First-principles data

crystal & symmetry & case & functional & remark & result \\
\hline
Y2HfCo2 & Immm & - & r²SCAN & - & states at the Fermi level per eV per atom of its element (Y 4d) 0.59; states at the Fermi level per eV per atom of its element (Hf 5d) 0.99; states at the Fermi level per eV per atom of its element (Co 3d) 0.60 \\
monolayer MoxW1−xTe2 (x = 0.75) stacked on monolayer MoTeSe & - & - & HSE06 with r²SCAN's spin-orbit shift & - & calculated lower sheet's gap 1.592 eV; calculated upper sheet's gap 1.328 eV \\
MgZr2N3 & Pnma & (001) surface, 4.8 Å film & HSEsol & - & density of states within about 0.2 eV of the Fermi level 0.244 states/eV per atom \\
Pt2Sc2O7 & Fd-3m & - & a learned potential, on slabs that it relaxed and DFT didn't & - & flatness of the equilibrium shape, from slabs that a learned potential relaxed and DFT didn't 1; elongation of the equilibrium shape, from slabs that a learned potential relaxed and DFT didn't 1 \\
Mg2CrTa2O8 & P-1 & - & r²SCAN+U & - & elastic constant (C44) 47.1 GPa; elastic constant (C55) 63.4 GPa; elastic constant (C66) 80.0 GPa; elastic constant (C14) -6.9 GPa; elastic constant (C15) 36.6 GPa; elastic constant (C16) 14.6 GPa \\
Rb2Li14Pb3O14 & Immm & T = 300 K & r²SCAN & - & lattice thermal conductivity (a) 2.4 W/(m K); lattice thermal conductivity (b) 2.5 W/(m K); lattice thermal conductivity (c) 2.1 W/(m K) \\
SrAl2GeO6 & C2/c & - & r²SCAN & - & bulk over shear modulus 1.94; longitudinal sound speed 5.13 km/s; transverse sound speed 2.84 km/s; mean sound speed 3.16 km/s; Debye temperature 392 K; minimum lattice thermal conductivity 1.0 W/(m K) \\
Ba2Ag2S2Se & C2/m & biaxially strained by -1.5% in the (001) plane & HSE & without LO-TO splitting & highest zone-center phonon frequency 249 cm-1 \\
C8H8Cu2N8 & P2_1/c & V_{C}, Wyckoff 4e, x = 0.44, y = 0.56, z = 0.8 & r²SCAN+rVV10 with HSE06 band edges & - & unpaired electrons (charge 0) 0.00; unpaired electrons (charge -1) 1 \\
MgSnO3 & Cmcm & - & TPSS & doubtful & hole mass (harmonic mean over directions) 2.089 m_e \\
Ni6Ge2Sb & P-62m & - & r²SCAN & - & shear modulus 56.1 GPa; Young's modulus 151 GPa; Poisson ratio 0.35; density 9.08 g/cm³; hydrostatic bulk modulus 160 GPa; universal anisotropy index 0.53 \\
Sc3NiIn & P6_3/mmc & - & r²SCAN & - & bulk modulus 73 GPa \\